First-principles data

* CaAuAs (space group P63mc): SevenNet-l3i5 (machine-learned potential) volume 22.9 Å³ per atom
* Pb2TmSbO6 (space group R-3): r²SCAN electronic permittivity 5.28, refractive index 2.30, birefringence 0.003, reflectance below the gap 0.155, electronic polarisability 19.8 Å³ per formula unit
* Ca3LaRh4Sn8 (space group Cm): r²SCAN shortest distance from La to its first shell of neighbours 3.044 Å, longest distance from La to its first shell of neighbours 3.568 Å
* Ba2RhPtZn6 (space group Fm-3m): r²SCAN nearest neighbours (Rh–Zn) 2.41 Å, nearest neighbours (Pt–Zn) 2.46 Å, nearest neighbours (Ba–Zn) 3.45 Å
* La2WO6 (space group P212121): r²SCAN (remark: signs depend on the cell's orientation) piezoelectric strain coefficient (d14) 0.6 pC/N, piezoelectric strain coefficient (d25) 13.8 pC/N, piezoelectric strain coefficient (d36) -4.6 pC/N
* MoC0.733P0.267 (space group P-6m2), random alloy: r²SCAN mean nearest neighbour distances (Mo–C) 2.24 Å, mean nearest neighbour distances (Mo–P) 2.36 Å
* Ag2Zn5Ga5 (space group C2/m): r²SCAN volume 16.7 Å³ per atom
* SrCoP (space group P4/nmm): r2SCAN+rVV10 reflectance (450 nm) 39 %, reflectance (550 nm) 39 %, reflectance (633 nm) 47 %, reflectance (650 nm) 47 %